Computed values

[r²SCAN] TlNbO3 (thallium metaniobate) (Fd-3m, No. 227): unit cell volume (80 atoms) = 1215 Å³, volume per atom = 15.19 Å³
[r²SCAN] Al4Os5 (I4/mmm, No. 139): unit cell volume = 243.9 Å³, number of atoms in the cell = 18
[r²SCAN] IrRu7 (P-6m2, No. 187): unit cell volume (Z = 1) = 109.1 Å³
[HSE06] cubic perovskite strontium titanium oxide: unit cell volume = 59.08 Å³, number of atoms in the cell = 5, volume per atom = 11.82 Å³
[MACE-MPA-0+D3(BJ) (machine-learned potential)] 15R-zinc(II) sulfide: unit cell volume (hexagonal axes) = 585.0 Å³, number of atoms in the cell = 30
[r²SCAN] RhKO2 (R-3m, No. 166): unit cell volume (hexagonal axes, 12 atoms) = 150.8 Å³, volume per atom = 12.57 Å³
[HSE06] CoIr2Nb (Amm2, No. 38): unit cell volume (Z = 4) = 220.9 Å³, volume per atom = 13.80 Å³
[EAM (force field)] Fe2Co3 (P3m1): unit cell volume (10 atoms) = 112.6 Å³
[vdW-DF2] W2S3Te (Pmn21, No. 31): unit cell volume = 273.4 Å³, number of formula units Z = 2
[PET-MAD-S 1.6 (machine-learned potential)] InAlGa2O6 (R3, No. 146): unit cell volume (hexagonal axes) = 300.5 Å³, number of formula units Z = 3
[PET-OMAD-S (machine-learned potential)] NaBiS2 (sodium bismuth disulfide) (R3m, No. 160): unit cell volume (hexagonal axes, Z = 3) = 288.2 Å³
[r²SCAN] Ba2CaB6O12 (R-3): unit cell volume (hexagonal axes) = 784.9 Å³, number of atoms in the cell = 63, volume per atom = 12.46 Å³
[PET-OMat-S (machine-learned potential)] CuCo (P-6m2, No. 187): unit cell volume (2 atoms) = 22.69 Å³
[r²SCAN] CoCu3 (Fm-3m): unit cell volume (Z = 4) = 186.4 Å³
[r²SCAN] Mo8Ni2Ta (C2/m, No. 12): unit cell volume (22 atoms) = 329.6 Å³
[r²SCAN] Mo6Sc2O21 (R-3, No. 148): unit cell volume (hexagonal axes, 87 atoms) = 1404 Å³
[r²SCAN] CoMnGe (P63mc, No. 186): unit cell volume = 76.92 Å³, number of atoms in the cell = 6
[r2SCAN+D4] YOI (yttrium oxide iodide) (P4/nmm, No. 129): unit cell volume (6 atoms) = 143.7 Å³, volume per atom = 23.95 Å³
[r²SCAN] CrB-type GaSc: unit cell volume = 159.3 Å³, number of formula units Z = 4, volume per atom = 19.91 Å³
[PET-OMat-S (machine-learned potential)] AlGaBN3 (P3m1, No. 156): unit cell volume = 113.8 Å³, number of formula units Z = 2
[MS2] Cs2Sn2PSb (P3m1): unit cell volume = 224.1 Å³, number of formula units Z = 1
[r2SCAN+D3(BJ)-ATM] GaSiO3 (P-31m, No. 162): unit cell volume = 113.5 Å³, number of formula units Z = 2, volume per atom = 11.35 Å³
[r²SCAN] BeLi3H5 (I4/mcm, No. 140): unit cell volume = 277.9 Å³, number of atoms in the cell = 36
[PBEsol] Ti3Cu4SiGe (P-62m): unit cell volume (18 atoms) = 244.0 Å³
[r²SCAN] Sn3AgAu3 (Cm, No. 8): unit cell volume = 310.8 Å³, number of atoms in the cell = 14, volume per atom = 22.20 Å³
[PET-OMat-S (machine-learned potential)] In2AsSb (P-4m2, No. 115): unit cell volume = 132.1 Å³, number of atoms in the cell = 4, volume per atom = 33.03 Å³
[PBEsol] SnO2 (stannic oxide) (P6222, No. 180): unit cell volume = 208.6 Å³, number of formula units Z = 3, volume per atom = 23.18 Å³
[PBEsol] AlIn4P5 (R3m, No. 160): unit cell volume (hexagonal axes) = 730.4 Å³, number of atoms in the cell = 30, volume per atom = 24.35 Å³
[r²SCAN] Sn2GeSiO8 (P2/m, No. 10): unit cell volume = 123.1 Å³, number of atoms in the cell = 12
[HISS] NiNb (Pm-3m): unit cell volume (Z = 1) = 28.22 Å³
[LDA] AgY2Ga (Fm-3m, No. 225): unit cell volume = 350.2 Å³, number of atoms in the cell = 16
[PET-OMat-S (machine-learned potential)] Ni2PtAu9 (C2/m): unit cell volume = 399.0 Å³, number of atoms in the cell = 24